Calculated properties

Q: What does HSE06 hybrid DFT give for NiHf8Te6 [Pmmn]?
A: The calculated band gap Eg is 0.00 eV.

Task: estimate the SG4 result for ordered In0.5Ga0.5As [Cm] (biaxial ε∥ = +1.5%, (001) plane).
Answer: V/N 25.7 Å3/atom

Task: estimate the r2SCAN meta-GGA result for Nb4GaC2Sb [P-6m2].
Answer: volume-specific absorption cross-section σ_abs/V of a small sphere in H₂O (400–700 nm) 12 μm²/μm³ and volume-specific absorption cross-section σ_abs/V of a small sphere in H₂O (700–1350 nm) 4.9 μm²/μm³

Task: estimate the r²SCAN+rVV10 result for Sb2OSe2 [C2/m].
Answer: elastic constant C46 -8.4 GPa

Task: estimate the r2SCAN meta-GGA result for BaSrRu2Ge2 [P4mm].
Answer: abs(CQ) for Sr 0.881 MHz, Sr NQR frequency ν_NQR (highest line) 0.147 MHz, electric field gradient Vzz at Ru 7.26 ×10²¹ V/m², asymmetry parameter of the electric field gradient at Ru 0.05, abs(CQ) for Ru 80.7 MHz and Ru NQR frequency ν_NQR (highest line) 24.2 MHz

Q: What does r²SCAN shifted to the HSE06 gap give for Ca4MgS5 [Immm]?
A: The static refractive index n(0) is 2.15, the high-frequency dielectric constant is 4.63, the index of refraction at 589 nm is 2.23, the optical anisotropy Δn in the long-wavelength limit is 0.003, the birefringence at 589 nm is 0.004 and the constringence is 21.

Q: What does a calculation of effective masses (r²SCAN on HSE06's structure, without spin-orbit coupling) give for GaTaO3 [C2/m]?
A: The energy of the lowest opposite-spin conduction state above the conduction band minimum is 0.00 eV, the CB to CB+1 separation ΔE at the CBM k-point is 0.37 eV, the smallest energy separation to the next band among states near the valence band maximum is 0.59 eV, the effective hole mass mh* along the direction of smallest mass is 0.93 m₀, the hole effective mass in the heaviest direction is 37.38 m₀ and the splitting between the spin-up and spin-down valence band maxima is 0.00 eV.

Task: estimate the r²SCAN+rVV10 result for CrHf3Se8 [R-3m].
Answer: elastic constant C11 99.9 GPa, elastic constant C12 24.5 GPa, elastic constant C13 17.6 GPa, elastic constant C33 34.0 GPa, elastic constant C44 4.0 GPa and elastic constant C14 0.5 GPa

Q: What does r2SCAN meta-GGA give for Ca3VN3 [Cmcm] (calculated at 300 K)?
A: The single-grain lattice thermal conductivity κl (a axis, 100 nm grain) is 4.2 W m-1 K-1, the b-axis κph within one 100 nm crystallite is 4.9 W m-1 K-1 and the c-axis lattice thermal conductivity of a single 100 nm grain is 6.3 W m-1 K-1.

Q: What does r²SCAN+rVV10 give for a TaB2(10-11)/V2C(010) stack?
A: The ideal work of separation (W_sep) is 4.03 J/m^2, the shortest distance across the interface is 1.65 angstrom and the contact potential difference Φ(film) − Φ(substrate) is 0.87 eV.

Q: What does DFT (PBEsol) give for WMoSiGe3 [Amm2]?
A: The compression modulus is 195 GPa.

Task: estimate the r2SCAN meta-GGA result for CuAg4Au4 [I4/mmm].
Answer: mean atoms-in-molecules (AIM) basin volume for Cu 12.1 Å³, mean atoms-in-molecules (AIM) basin volume for Ag 15.9 Å³ and mean atoms-in-molecules (AIM) basin volume for Au 18.8 Å³

Q: What does r²SCAN with HSE06 band edges give for antisite gold on the lithium sublattice in LiAuF4 (lithium tetrafluoroaurate) [C2/c] (remark: further charges may be stable)?
A: The (2+/+) CTL above the VBM is 0.37 eV, the (2+/+) CTL below the CBM is 3.96 eV, the (+/0) CTL above the VBM is 2.08 eV and the (+/0) CTL below the CBM is 2.26 eV.

Task: estimate the HSE06+SOC result for BaCaZnP2 [Cmc21].
Answer: thermopower S (undoped, a direction, 600 K) -715 uV/K, thermopower S (undoped, a direction, 900 K) -487 uV/K, intrinsic Seebeck coefficient along the b axis at 600 K -421 uV/K, intrinsic Seebeck coefficient along the b axis at 900 K -205 uV/K, Sc (undoped, 600 K) 521 uV/K and Sc (undoped, 900 K) 369 uV/K

Task: estimate the r2SCAN meta-GGA result for Hf6CoAl2 [P-62m].
Answer: CIE L* 76, redness (a*) -2, colour coordinate b* 1 and chroma C* 2

Task: estimate the r²SCAN+rVV10 result for Na2Mn2VTe6 [C2/m].
Answer: average net Bader charge per Na atom 0.84 e, average net Bader charge per Mn atom 0.94 e, average net Bader charge per V atom 1.17 e and average net Bader charge per Te atom -0.79 e

Q: What does HSE06 hybrid DFT give for NaAu2Cl3 [I4/mmm] (remark: doubtful: it relaxed to a cell whose proportions differ from the given one's by over 8%; without LO-TO splitting)?
A: The highest optical phonon frequency at Γ is 340 cm⁻¹.

Task: estimate the HISS result for L12 Ni3Sn [Pm-3m] (-0.8% uniaxial strain along [001]).
Answer: lowest optical phonon frequency at Γ (imaginary shown as negative) 147.5 cm⁻¹

Task: estimate the r²SCAN+SOC result for electrons in NaCaSiO3(OH) [P21].
Answer: thermopower S with 1e+18 carriers/cm³ at 600 K -487 uV/K, thermopower S with 1e+19 carriers/cm³ at 600 K -292 uV/K and thermopower S with 1e+20 carriers/cm³ at 600 K -120 uV/K

Q: What does r²SCAN+rVV10 give for a (110) slab of Ca2Sb [I4/mmm]?
A: The γ_surf is 0.71 J/m^2.

Q: What does HSE06 hybrid DFT give for La2WO6 [I41/acd]?
A: The E_form is -3.08 eV per atom.
Experimentally, La2WO6 (phase not stated) has a formation enthalpy of -2807 kJ/mol, or -3.233 eV/atom.

Task: estimate the r2SCAN meta-GGA result for BaPtP [P-6m2].
Answer: a-axis lattice constant 4.163 angstrom, c 4.847 angstrom, density 8.296 g/cm^3 and average nearest-neighbor distance 2.740 angstrom

Task: estimate the DFT (PBEsol) result for antiperovskite Co3InN.
Answer: DOS within ~0.2 eV of EF 0.645 states/eV per atom, degree of spin polarisation around EF -30.21 % and maximum spin magnetic moment on a single atom 0.865 Bohr magnetons

Q: What does the study of a defect (r²SCAN, against HSE06's band edges) give for interstitial H in Ca4SnSe2S3 [P4/nmm]?
A: The defect formation enthalpy at mid-gap EF under the growth conditions most favourable to the defect is 1.33 eV.

Task: estimate the HSE06 hybrid DFT result for SrCuNiF6 [C2].
Answer: calculated minimum vertical gap between the valence and conduction bands 4.57 eV

Q: What does DFT (PBEsol) give for ordered CoSn1.5Si0.5 [Pn-3m]?
A: The DOS within ~0.4 eV of EF is 0.530 states/eV per atom and the max. Γ phonon freq. (computed cell) is 248.0 cm⁻¹.

Q: What does r²SCAN shifted to the HSE06 gap give for Na3Sc2(PO4)3 [Cc]?
A: The static refractive index n(0) is 1.60, the high-frequency dielectric constant is 2.57, the index of refraction at 589 nm is 1.62, the optical anisotropy Δn in the long-wavelength limit is 0.008, the birefringence at 589 nm is 0.009 and the constringence is 57.

Q: What does DFT (PBEsol) give for Sr2CdAuZn4 [Pm] (remark: doubtful: it relaxed to a cell whose proportions differ from the given one's by over 8%)?
A: The E_form is -0.29 eV per atom.

Q: What does r2SCAN meta-GGA give for MgCu2 [P63/mmc]?
A: The mean atoms-in-molecules (AIM) basin volume for Mg is 6.2 Å³ and the mean atoms-in-molecules (AIM) basin volume for Cu is 18.0 Å³.

Q: What does r2SCAN meta-GGA give for PdPtCuAu [P4mm]?
A: The ε1 at 633 nm is -11 and the imaginary part of the dielectric function at 633 nm is 18.

Task: estimate the r²SCAN+rVV10 result for C6H24I2N4O2 [P21/c].
Answer: abs(CQ) for I 155 MHz and I NQR frequency ν_NQR (highest line) 44.0 MHz

Q: What does r²SCAN+rVV10 give for Ba2InBiO [P21/m]?
A: The average electron effective mass is 0.18 m₀.